Calculated properties

Compound  Symmetry  Functional  Cell volume V (44 atoms) [Å³]  Volume per atom [Å³]
Cu6Sn5  C2/c  RPBE  836.0  19.00